First-principles data

orthorhombic SO<sub>2</sub> (Aea2) / GLLB-SC / mean electron effective mass: 3.14 electron masses
monoclinic Na<sub>3</sub>InPa<sub>2</sub>Te<sub>6</sub> (C2/m) / r²SCAN+rVV10 / mean electron effective mass: 8.00 electron masses